r²SCAN+D4 predicts that Ba3Ca4O7 (Immm) has a volume of 17.1 Å³/atom.